According to PW91, In2ScGaO6 (R3) has a cell volume (hexagonal axes, 30 atoms) of 359.1 Å³ and a volume per atom of 11.97 Å³.
At the OFR2 level, MgCdB4 (Pmmm) shows a cell volume of 61.97 Å³ and a number of formula units Z of 1.
At the HSE06+D3(BJ) level, 1T-TaS2 (P-3m1) shows a cell volume (Z = 1) of 53.88 Å³.
According to SCAN+rVV10, Mg4ScAg (P4/mmm) has a cell volume of 125.1 Å³ and a number of formula units Z of 1.
At the PBE level, TlAl2 (P-3m1) shows a cell volume (3 atoms) of 66.08 Å³.
According to PBEsol, CoRh2Se4 (Fd-3m) has a cell volume of 1005 Å³ and a number of formula units Z of 8.
According to r2SCAN, Mg2Co3CrS8 (R-3m) has a cell volume (hexagonal axes) of 720.7 Å³ and a number of formula units Z of 3.
At the PBE level, K6AsI3 (R3) shows a cell volume (hexagonal axes) of 1590 Å³, a number of atoms in the cell of 30 and a volume per atom of 53.00 Å³.
At the PET-MAD-S 1.6 (machine-learned potential) level, Ta2CSi (Pmmn) shows a cell volume (Z = 2) of 110.4 Å³ and a volume per atom of 13.81 Å³.
According to r2SCAN, CsHO (Cmc21) has a cell volume of 222.7 Å³ and a number of atoms in the cell of 12.
At the r²SCAN-L level, Hf2RhAg3 (P4mm) shows a cell volume of 108.0 Å³ and a number of formula units Z of 1.
At the SevenNet-l3i5 (machine-learned potential) level, Sr2Al3Ga5S14 (P1) shows a cell volume of 601.0 Å³ and a number of formula units Z of 1.
At the PET-MAD-S 1.6 (machine-learned potential) level, Ir4CuZnGa2 (P4/mmm) shows a cell volume (8 atoms) of 107.4 Å³.
At the rSCAN level, ordered Ga0.5Al0.5N (Pmn2_1) shows a cell volume (8 atoms) of 86.92 Å³ and a volume per atom of 10.87 Å³.
At the r2SCAN level, antiperovskite Rb3OBr shows a cell volume (5 atoms) of 164.5 Å³.
According to r2SCAN, K2TcO4 (I4/mmm) has a cell volume of 202.7 Å³ and a number of atoms in the cell of 14.